crystal  space group  theory  unit cell volume [Å³]  number of atoms in the cell  volume per atom [Å³]
BaGa2Se2Te2  Cccm, orthorhombic  r2SCAN+rVV10  899.9  28  32.14